Within r2SCAN+rVV10 with HSE06 band edges, the CdTe(110)/InSb(110) interface (remark: this method missed its lab check) is found to have a conduction offset (film less substrate) of 0.47 eV.
R-3m KLaO2(0001) on R3m Sb2TeSe2(0001) was studied in r2SCAN+rVV10 with HSE06 band edges, where its conduction offset (film less substrate) equals 4.93 eV.
Within r2SCAN+rVV10 with HSE06 band edges, Fm-3m SrO(100) on R3m GeTe(11-20) is found to have a conduction offset (film less substrate) of 3.45 eV.
Within r2SCAN+rVV10, I-42d CdGeAs2(101) on I-42d AgAlSe2(101), fit 2 (remark: this method missed its lab check) is found to have a conduction offset (film less substrate) of -1.22 eV.